Simulation summary

LiCuCrF6 (space group C2/c); r²SCAN+U; effective density of states at the valence band edge at room temperature 4.6e+20 per cm³; energy separation to the next valence band of the same spin 0.00 eV; energy distance to the opposite-spin VBM 0.94 eV
ordered In0.25Ga0.75N (space group P-43m), positive charge carriers (holes); HSE06+SOC; maximum PF/τ at room temperature 24 ×10¹⁰ W/(m K² s); maximum PF/τ at 600 K 64 ×10¹⁰ W/(m K² s); maximum PF/τ at 900 K 100 ×10¹⁰ W/(m K² s)
1T-Sc2CCl2; DFT-r2SCAN; r2SCAN band gap before spin-orbit correction 1.11 eV
Nb12VO12 (space group Im-3m), double counting: following, bands: pbesol, kelvin: 600; PBEsol+DMFT at 600 K; relative DMFT spectral weight of the magnetic ions at the poorer gap edge (taken as 0 for no gap or a gap set by a wide band) 0.00 %
YPS4 (space group P-1); r²SCAN+rVV10; E above hull 15 meV atom⁻¹; cohesive energy 4.59 eV per atom; ρ_calc 2.91 g/cm3
CsP3O8 (space group P-1); r²SCAN+rVV10; net magnetization 0.0 Bohr magnetons per atom
TiCoPtGa (space group I-4m2), (100)-oriented surface, 7.7 Å slab; DFT (LDA) (remark: doubtful: it includes the strain energy of another functional's geometry); surface energy γ 2.7 J/m2
Rb2PtSb (space group Cmcm); r²SCAN, for the best-conducting or the mean polarisation (remark: above a zero of ε1 at 0.87 eV that is too damped to count); lowest plasmon energy ħω_p (highest-conductivity or averaged polarization) 9.86 eV
Zn3In2Te6 (space group R3); r²SCAN+rVV10; electron eff. mass (ab plane) 0.14 mₑ; conduction-band effective mass along c 0.25 mₑ
BaSn2O3 (space group C2), for T = 300 K; DFT-r2SCAN; κL ∥ a (within one 100 nm grain) 1.2 W m-1 K-1; intragranular κ_lat along the b axis (grain size 100 nm) 0.87 W m-1 K-1; grain-interior phonon thermal conductivity parallel to c at 100 nm grain size 0.85 W m-1 K-1
Cu2GaBSe4 (space group I-4); DFT-r2SCAN; (Vxx − Vyy)/Vzz at the Se site 0.99
UFeSi (space group Pnma); DFT-r2SCAN; mean atoms-in-molecules (AIM) charge on U 1.08 e; mean atoms-in-molecules (AIM) charge on Fe -0.30 e; mean atoms-in-molecules (AIM) charge on Si -0.78 e
1T-FeI2; BEEF-vdW (remark: in its own antiferromagnetic order); net magnetization 0.0 Bohr magnetons per atom
Na2AgNpSe4 (space group P2/m); DFT-r2SCAN; μ0M 0.12 T; spin polarization at EF 41 %
LaMgIn2 (space group Cmcm); DFT-r2SCAN; ρ × λ (worst axis) 27.8 ×10⁻¹⁶ Ω m²
MgBeTe2 (space group Pna21), temperature: 300; DFT-HSE06; HSE06 κph(300 K) along the crystallographic c axis from the Peierls–Boltzmann equation 13.87 W m-1 K-1; increase in lattice thermal conductivity on isotopic purification at room temperature (HSE06) 13.1 %
fluorite-type PbF2, (331)-oriented surface, F termination above Pb; DFT-r2SCAN; surface energy γ 0.3 J/m2
LiNbO3-type MgTiO3 (space group R3c), Ti vacancy; DFT-HSE06 (remark: further charges may be stable); trap level Et − Ev (-4/0) 2.24 eV; trap depth Ec − Et (-4/0) 2.87 eV
Be2Zn3Se4Te (space group R3m), biaxially strained by -2% in the (11-20) plane; DFT-HSE06 (remark: without LO-TO splitting); top zone-centre optical mode 565 cm^-1
Co4Ni3Pd (space group C2/m); DFT-r2SCAN; theoretical energy band gap 0.0 eV
NiAl3 (space group Pnma), at 600 K; DFT-r2SCAN (remark: metallic, and in good metals electrons carry most of the heat; by r2SCAN, their part is 53 W/(m K) at 300 K; the lattice part leaves out scattering by electrons, so may be too high); a-axis lattice thermal conductivity 2.8 W m-1 K-1; LTC along the b-axis 3.3 W m-1 K-1; lattice thermal conductivity along the c axis 2.7 W m-1 K-1
AgInSe2O8 (space group C2/m); DFT-r2SCAN (remark: doubtful); harmonic average of the effective mass of holes over crystal directions 3.274 mₑ
Pu2O2S (space group P-3m1); r²SCAN+U and PBEsol+U; optical permittivity ε_opt 6.44; ionic dielectric constant 14.5; index of refraction 2.54; birefringence δ 0.044; reflectance in the transparent region below the gap 0.189; electronic polarizability 14.1 Å³ per formula unit
VSiF6 (space group R-3); r²SCAN+U; E above hull 0.0 meV atom⁻¹; ρ_calc 3.48 g/cm3
Fe7Pd9 (space group I4/mmm); DFT-r2SCAN (remark: not the ground state); net magnetization 0.3 Bohr magnetons per atom
Al2Si2O7 (space group C2/c); GW (G0W0@r²SCAN); theoretical lowest direct bandgap 8.87 eV; quasiparticle weight at the valence band maximum 0.82; quasi-particle pole strength at the conduction band bottom 0.87
SrAu2AgGe (space group Imm2); DFT-r2SCAN; unit-cell edge length a 4.470 Å; lattice parameter b 4.553 Å; lattice parameter c 10.88 Å; ρ_calc 9.925 g/cm3; average distance from each atom to its closest neighbor 2.701 Å; minimum interatomic distance 2.497 Å
Cs2LiCeI6 (space group Fm-3m); r²SCAN+U; frequency of the uppermost I NQR line 61.9 MHz
NaPO3 (space group P-1), Ca at the Na position, lattice site 2i, frac. coords [0.42, 0.74, 0.7]; r²SCAN with HSE06 band edges (remark: further charges may be stable); trap level Et − Ev (-1/+1) 4.85 eV; trap depth Ec − Et (-1/+1) 2.35 eV
Tl3In3SnI8 (space group R-3m); r²SCAN+rVV10; E above hull 54 meV atom⁻¹; cohesive energy 2.56 eV per atom; ρ_calc 5.32 g/cm3; formation energy E_f calculated with spin–orbit coupling (SOC) -0.510 eV per atom
Cs2Ni3S4 (space group P63/mmc), F at the S position, crystallographic site 4f, x/a = 1/3, y/b = 2/3, z/c = 0.65; r²SCAN+rVV10 with HSE06 band edges; ZPL of the conduction-band-to-defect transition (initial charge state +1) 1.56 eV; relaxation energy for electron capture in charge state +1 0.36 eV; average vibrational quantum for electron capture by a centre of charge +1 19 meV; lower bound on the electron–phonon coupling strength (Huang–Rhys S) for electron capture at defect charge +1 19.3; classical barrier for nonradiative electron capture in the +1 charge state 0.99 eV; emission peak energy for radiative electron capture in charge state +1 1.19 eV
HfTi2Pt4Sb4 (space group I-42m), for T = 600 K; DFT-r2SCAN; median phonon MFP for thermal transport 59 nm; median phonon group velocity (heat-carrying modes) 2.1 km/s; median relaxation time τ of the heat carriers 23 ps